Ba2Ga3Sn [Pmm2]
functional: r2SCAN
cell volume: 182.2 Å³
number of formula units Z: 1

Ag2InTi [F-43m, #216]
functional: LDA
cell volume: 270.4 Å³
number of atoms in the cell: 16